Calculated properties

Calculations on Se1 Te1 Y1 (Immm) with r2SCAN+rVV10 yield a width of the hyperbolic frequency range of 1.93 eV and an absorptive part ε_2 of the interband dielectric function averaged from 800 to 2500 nm of 2.7.
Calculations on SrNi2Cu3 (Cmcm) with r²SCAN yield a width of the hyperbolic frequency range of 0.00 eV and an absorptive part ε_2 of the interband dielectric function averaged from 800 to 2500 nm of 35.
Calculations on Ba2AuZn4Al3 (P-4m2) with r²SCAN yield a width of the hyperbolic frequency range of 0.00 eV and an absorptive part ε_2 of the interband dielectric function averaged from 800 to 2500 nm of 34.
With r²SCAN, we obtain for Cu8 Zn1 (I4/mmm) a width of the hyperbolic frequency range of 0.00 eV and an absorptive part ε_2 of the interband dielectric function averaged from 800 to 2500 nm of 6.0.
With r²SCAN, we obtain for Ca2Rh4AlSi3 (P-4m2) a width of the hyperbolic frequency range of 0.00 eV and an absorptive part ε_2 of the interband dielectric function averaged from 800 to 2500 nm of 44.
With r²SCAN, we obtain for LaMg4Ag2 (Cmmm) a width of the hyperbolic frequency range of 0.00 eV and an absorptive part ε_2 of the interband dielectric function averaged from 800 to 2500 nm of 34.
Calculations on LaGa6 (P4/nbm) with r²SCAN yield a width of the hyperbolic frequency range of 0.00 eV and an absorptive part ε_2 of the interband dielectric function averaged from 800 to 2500 nm of 46.
With r²SCAN, we obtain for Mg5PdAu2Sn2 (P4/mbm) a width of the hyperbolic frequency range of 0.00 eV and an absorptive part ε_2 of the interband dielectric function averaged from 800 to 2500 nm of 74.
With r²SCAN, we obtain for Au5 Bi1 Ge1 (P4/mmm) a width of the hyperbolic frequency range of 0.00 eV and an absorptive part ε_2 of the interband dielectric function averaged from 800 to 2500 nm of 45.
With r²SCAN, we obtain for La4Cu2O (I4/mmm) a width of the hyperbolic frequency range of 0.00 eV and an absorptive part ε_2 of the interband dielectric function averaged from 800 to 2500 nm of 28.
With r²SCAN, we obtain for Rh5 Sn1 Y2 Zn2 (P4/mbm) a width of the hyperbolic frequency range of 0.00 eV and an absorptive part ε_2 of the interband dielectric function averaged from 800 to 2500 nm of 30.
Calculations on Er1 Ga1 Zn1 (P6_3/mmc) with r²SCAN yield a width of the hyperbolic frequency range of 0.08 eV and an absorptive part ε_2 of the interband dielectric function averaged from 800 to 2500 nm of 36.
Calculations on Pd9 Pt3 Sr1 (C2/m) with r²SCAN yield a width of the hyperbolic frequency range of 0.00 eV and an absorptive part ε_2 of the interband dielectric function averaged from 800 to 2500 nm of 57.
With r²SCAN, we obtain for La3 Pd1 Zn2 (P4/mmm) a width of the hyperbolic frequency range of 0.00 eV and an absorptive part ε_2 of the interband dielectric function averaged from 800 to 2500 nm of 37.
Calculations on Ni2 Te1 (P-3m1) with r2SCAN+rVV10 yield a width of the hyperbolic frequency range of 0.10 eV and an absorptive part ε_2 of the interband dielectric function averaged from 800 to 2500 nm of 29.
Calculations on Sc2SeS (P63/mmc) with r²SCAN yield a width of the hyperbolic frequency range of 0.00 eV and an absorptive part ε_2 of the interband dielectric function averaged from 800 to 2500 nm of 32.
Calculations on TiNbMnRh (P4mm) with r²SCAN yield a width of the hyperbolic frequency range of 0.00 eV and an absorptive part ε_2 of the interband dielectric function averaged from 800 to 2500 nm of 48.
Calculations on Ca2 Mg3 Pd2 (C2/m) with r²SCAN yield a width of the hyperbolic frequency range of 0.00 eV and an absorptive part ε_2 of the interband dielectric function averaged from 800 to 2500 nm of 35.
With r²SCAN, we obtain for Au15 Pt1 (P-6m2) a width of the hyperbolic frequency range of 0.00 eV and an absorptive part ε_2 of the interband dielectric function averaged from 800 to 2500 nm of 14.
Calculations on Cu3 Mg9 Y1 (C2/m) with r²SCAN yield a width of the hyperbolic frequency range of 0.00 eV and an absorptive part ε_2 of the interband dielectric function averaged from 800 to 2500 nm of 48.
Calculations on Al2 Fe3 Ni3 (Pmmm) with r²SCAN yield a width of the hyperbolic frequency range of 0.00 eV and an absorptive part ε_2 of the interband dielectric function averaged from 800 to 2500 nm of 33.